Computed values

compound	symmetry	case	method	Ge RMS thermal displacement per Cartesian direction at 298 K from PBEsol [Å]
osmium beryllium germanide (OsBeGe)	Fdd2, #43	element: Ge	PBEsol, harmonic	0.059